rhombohedral MgSnN₂ (R3m) by SevenNet-0+D3(BJ) (machine-learned potential) → unit cell volume (hexagonal axes) 169.5 Å³, number of atoms in the cell 12, volume per atom 14.13 Å³
Fe4Co (I4/mmm) by EAM (force field) → volume of the unit cell 115.9 Å³, number of formula units Z 2
tetragonal SrLu₂PtO₅ (P42₁2) by r²SCAN+rVV10 → volume of the conventional unit cell 232.2 Å³, number of formula units Z 2, volume per atom 12.90 Å³
rhombohedral InAl₄As₄Sb (R3m) by HSE06 → volume of the conventional unit cell (hexagonal axes) 756.8 Å³, number of formula units Z 3, volume per atom 25.23 Å³
Ba4BiI5 (Immm) by r²SCAN+rVV10 → unit cell volume 965.6 Å³, number of atoms in the cell 20
tetragonal Ca₂TbMgMn₃As₃O₃ (P4/nmm) by r2SCAN → volume of the conventional unit cell 437.8 Å³, number of atoms in the cell 26
tetragonal Mg₂GeSiN₄ (I4̄) by LDA → volume of the unit cell (16 atoms) 175.0 Å³, volume per atom 10.94 Å³
tetragonal CaHfAu₂ (P4/mmm) by PBEsol → volume of the conventional unit cell (Z = 1) 84.28 Å³
Mn3Pt12Cu (P4/mmm) by SevenNet-0 (machine-learned potential) → unit cell volume 242.9 Å³, number of formula units Z 1
monoclinic Fe₃Cr₂Si₃O₁₂ (Cc) by r²SCAN+U → cell volume V 1598 Å³, number of atoms in the cell 160
trigonal ScInAlN₃ (P3m1) by PBEsol → unit cell volume (12 atoms) 160.1 Å³
CaLaAgF6 (P3) by PBE0 → unit-cell volume 126.5 Å³, number of formula units Z 1
hexagonal KBa₃ (P6₃/mmc) by LDA → unit cell volume (8 atoms) 451.3 Å³, volume per atom 56.41 Å³
hexagonal ScBe₂ (P6/mmm) by r2SCAN → conventional cell volume 41.40 Å³, number of atoms in the cell 3
Sr2HfZrO6 (P4/mmm) by PBE → conventional cell volume 143.6 Å³, number of formula units Z 1
Ti2TaAl3 (Cmmm) by PBEsol → volume of the unit cell (Z = 2) 190.9 Å³
Nb2Os4Si3 (Ima2) by PBE → volume of the conventional unit cell 527.4 Å³, number of formula units Z 4
MoO3 (R-3c) by r2SCAN → unit-cell volume (hexagonal axes) 305.3 Å³, number of formula units Z 6
orthorhombic BeSiCO (I2₁2₁2₁) by PBEsol → unit cell volume (Z = 4) 145.6 Å³
orthorhombic SO₂ (Aea2) by HSE06+D3 → cell volume V 227.9 Å³, number of atoms in the cell 12
L21 Ni₂TaGa by r2SCAN → conventional cell volume 207.7 Å³, number of atoms in the cell 16
trigonal Ca₆SO₂Cl₆ (P3̄1m) by HSE06+D3(BJ) → cell volume 326.7 Å³, number of atoms in the cell 15
open-framework Si (Si24) by MACE-MPA-0 (machine-learned potential) → conventional cell volume (24 atoms) 521.2 Å³, volume per atom 21.72 Å³
rhombohedral PbSe (R3̄c) by PBE → unit cell volume (hexagonal axes) 1148 Å³, number of atoms in the cell 36